DFT results

[PBEsol] Cr2FeP3 [Pnma]: unit cell volume (24 atoms) = 274.1 Å³
[HSE06] Ta4Ni5Ir3 [C2/m]: conventional cell volume = 330.6 Å³, number of formula units Z = 2